Computed values

At the HSE06 level, KCu3P3O8F6 in C2/c shows a theoretical least direct gap of 4.27 eV.

At the HSE06 level, AsTeSe2 in P1 shows a theoretical least direct gap of 1.14 eV and a theoretical band gap with spin-orbit coupling of 1.01 eV.